Ti3Mo (Immm) by PET-OMAD-S (machine-learned potential) -> bulk modulus 120 GPa
Ca4AsCl5 (Cmmm) by r2SCAN meta-GGA -> bulk modulus 35 GPa
In5S5Br (Pmn21) by r2SCAN meta-GGA -> bulk modulus 37 GPa
Pt3Au2 (R-3m) by r2SCAN meta-GGA -> bulk modulus 221 GPa
NaV3O8 (P21/m) by r²SCAN+rVV10 -> bulk modulus 62 GPa
YMnRh2 (P4/mmm) by DFT (PBEsol) -> bulk modulus 146 GPa
Hf2N2Te (Immm) by PET-MAD-S 1.6 (machine-learned potential) -> bulk modulus 114 GPa
Co4AlGe3 (R3) by r2SCAN meta-GGA -> bulk modulus 177 GPa